DFT results

| Crystal | Symmetry | Functional | Remark | Result |
|---|---|---|---|---|
| TaNb2AuC2S | R3m | DFT-r2SCAN | - | unit cell volume (hexagonal axes) 297.4 Å³; number of atoms in the cell 21 |
| Li2CdSiO4 | Pmm2, orthorhombic | DFT-PBEsol | - | unit cell volume (8 atoms) 74.44 Å³ |
| LiAsF6 | R-3, rhombohedral | DFT-r2SCAN | - | unit cell volume (hexagonal axes) 278.3 Å³; number of formula units Z 3 |
| radium lead titanium oxide Ra2PbTiO6 | Fm-3m, cubic | r2SCANh | - | unit cell volume (Z = 4) 579.2 Å³ |
| InSb2S4Cl | C2/m, monoclinic | PBE+D3 | - | volume of the unit cell 761.3 Å³; number of formula units Z 4 |
| rock-salt CaO | Fm-3m, cubic | DFT-HSE06 | - | volume of the conventional unit cell (8 atoms) 111.1 Å³; volume per atom 13.89 Å³ |
| scandium aluminum oxide ScAl3O6 | R-3, rhombohedral | SevenNet-0 (machine-learned potential) | - | unit cell volume (hexagonal axes, 60 atoms) 570.2 Å³ |
| scandium rhodium germanide ScRhGe | P-62m, hexagonal | DFT-r2SCAN | - | volume of the unit cell 147.5 Å³; number of atoms in the cell 9 |
| potassium scandium titanium oxide KScTi2O6 | Amm2, orthorhombic | DFT-r2SCAN | - | cell volume V 236.8 Å³; number of formula units Z 2 |
| VSiW | I4mm | DFT-r2SCAN | - | volume of the conventional unit cell (6 atoms) 82.65 Å³; volume per atom 13.78 Å³ |
| BaZrN2 | P4/nmm | DFT-r2SCAN | doubtful: two programs disagree under PBEsol | cell volume (Z = 2) 146.2 Å³; volume per atom 18.27 Å³ |
| MgRh2 intermetallic | Cm, monoclinic | DFT-r2SCAN | - | unit cell volume 173.6 Å³; number of atoms in the cell 12 |
| BaMg2Ag4 intermetallic | I4/mmm, tetragonal | TM | - | volume of the unit cell 303.9 Å³; number of atoms in the cell 14 |
| barium strontium zirconium oxide BaSr3Zr4O12 | Amm2, orthorhombic | DFT-r2SCAN | - | cell volume 567.5 Å³; number of atoms in the cell 40; volume per atom 14.19 Å³ |
| Cu2NbO4F | P21/c, monoclinic | DFT-r2SCAN | - | conventional cell volume 359.7 Å³; number of formula units Z 4 |
| NaK3ZrSe2S2 | Cmm2, orthorhombic | r2SCAN+SOC | - | volume of the unit cell (18 atoms) 946.4 Å³ |
| BaLuB2O6 | R-3, rhombohedral | OFR2 | - | volume of the conventional unit cell (hexagonal axes) 409.6 Å³; number of formula units Z 3 |
| Sc2(SeO3)3 | P63/m | r2SCAN+rVV10 | - | cell volume 424.5 Å³; number of atoms in the cell 28 |
| RbB4N4 | P-6m2 | DFT-r2SCAN | - | unit cell volume (Z = 1) 179.4 Å³ |
| cubic Hf3N4 | I-43d | r2SCAN+rVV10 | - | cell volume 298.8 Å³; number of formula units Z 4 |
| Na2Hg2TeSe | C2/m, monoclinic | PET-MAD-S 1.6 (machine-learned potential) | - | unit cell volume 754.8 Å³; number of formula units Z 4 |
| LaAuSn intermetallic | P63mc, hexagonal | DFT-PBEsol | - | volume of the conventional unit cell 151.5 Å³; number of atoms in the cell 6 |
| BeAl2GeN4 | I-42m | DFT-r2SCAN | - | conventional cell volume (16 atoms) 157.9 Å³; volume per atom 9.870 Å³ |
| Zr2Rh4AlBi intermetallic | R-3m, rhombohedral | DFT-r2SCAN | - | cell volume (hexagonal axes, 24 atoms) 410.2 Å³; volume per atom 17.09 Å³ |